Q: What does strained cells' levels (r²SCAN, without spin-orbit coupling) give for rock-salt LiCl (space group Fm-3m)?
A: The electron deformation potential is 5.4 eV.

Q: What does r²SCAN give for NbVNi14 (space group No. 123)?
A: The V/N is 11 Å³ per atom.

Q: What does r²SCAN give for Cu2SiSe2S (space group No. 36)?
A: The a-axis lattice thermal conductivity at room temperature (r2SCAN, phonon BTE) is 3.96 W m⁻¹ K⁻¹, the r2SCAN lattice thermal conductivity κ_L in the b direction at room temperature from the phonon Boltzmann equation is 3.95 W m⁻¹ K⁻¹, the lattice thermal conductivity along [001] at room temperature obtained by solving the BTE with r2SCAN force constants is 4.67 W m⁻¹ K⁻¹, the thermal-conductivity-weighted median phonon mean free path at room temperature from r2SCAN BTE calculations is 193.0 nm, the average LTC at room temperature excluding isotope scattering, from r2SCAN Boltzmann transport calculations is 4.22 W m⁻¹ K⁻¹ and the Γ_4ph/Γ_total of heat-carrying phonons (r2SCAN, 300 K) is 14 %.

Task: estimate the r²SCAN+rVV10 result for CaCdSn2Se4 (space group P2/m).
Answer: Fermi-level density of states g(E_F) in the presence of SOC 0.008 per eV per atom

Q: What does r²SCAN give for Ca5Mg4Al (space group No. 123) (remark: metallic, and in good metals electrons carry most of the heat)?
A: The bulk/shear modulus ratio is 1.65, the longitudinal wave velocity is 5.38 km/s, the v_t is 3.11 km/s, the mean acoustic wave velocity is 3.46 km/s, the θ_Debye is 331 K and the minimum lattice thermal conductivity κ_min is 0.67 W m⁻¹ K⁻¹.

Task: estimate the r²SCAN with HSE06's shift result for amorphous Ge13Te60Se27 (remark: a learned potential made the glass).
Answer: n(1550 nm) 3.901

Task: estimate the r²SCAN result for TiAu3Zn2 (space group No. 123).
Answer: net magnetic moment μ 0.0 μB/atom

Task: estimate the GGA-PBEsol result for Ga5Al3N7Sb (space group No. 156).
Answer: enthalpy of formation -0.7 eV per atom

Task: estimate the r²SCAN result for Ti4Rh5Al (space group P4/mmm).
Answer: bulk modulus 206 GPa

Task: estimate the r²SCAN+rVV10 result for CrTaTe4 (space group No. 12).
Answer: E_exfol 20.8 meV/Å^2, energy cost per atom of exfoliating a layer 85 meV atom⁻¹, monolayer density of states at the Fermi level 0.10 per eV per atom, VB–CB overlap (monolayer) 0.25 eV and monolayer work function 4.79 eV

Q: What does GGA-PBEsol give for Cs2LiRhF6 (space group P-3m1)?
A: The calculated bandgap is 2.2 eV.

Q: What does r²SCAN give for TcAl2 (space group No. 63)?
A: The calculated bandgap is 0.0 eV.